Simulation summary

r2SCAN+U run on EuMn(CO3)2 (R-3) finished: Eu magnetic moment = 6.78 μB, Mn magnetic moment = -4.29 μB
r2SCAN+rVV10 run on C12H22CoN4O6 (P-1) finished: Co magnetic moment = 2.60 μB
r²SCAN run on Ba2CePaO6 (Fm-3m) finished: Ce magnetic moment = 0.88 μB
r2SCAN+U run on NaPu2Cl8 (P-1) finished: Pu magnetic moment = 4.26 μB
r²SCAN run on Ba2Pt3IrO12 (C2/m) finished: Ir magnetic moment = 0.28 μB
r²SCAN run on Gd2PtAl6Si4 (R-3m) finished: Gd magnetic moment = 7.07 μB
r²SCAN run on PdTa3S6 (P6_3/mcm) finished: Pd magnetic moment = 0.31 μB, S magnetic moment = 0.03 μB
r²SCAN run on ZrCo4Al (F-43m) finished: Zr magnetic moment = -0.34 μB, Co magnetic moment = 1.59 μB
r2SCAN+rVV10 run on CaUBr6 (C2/c) finished: U magnetic moment = 1.95 μB
r²SCAN run on Nb3CrMn8 (Cm) finished: Cr magnetic moment = 3.20 μB
r²SCAN run on Rh2Pd3Pt2 (P-1) finished: Rh magnetic moment = 1.18 μB, Pt magnetic moment = 0.50 μB
r2SCAN+U+rVV10 run on CsTiGeI6 (C2) finished: Ti magnetic moment = 0.96 μB